Simulation summary

Task: estimate the r2SCAN result for CaLa2Pd4As4 (calcium lanthanum palladium arsenide) (Pmmm).
Answer: conventional cell volume (11 atoms) 228.7 Å³